First-principles data

formula; space group; method; volume [Å³/atom]
orthorhombic RbLiCeO3; No. 63; DFT (r2SCAN); 16.4
trigonal PtAu2Sb6; No. 162; r2SCAN+rVV10; 25.4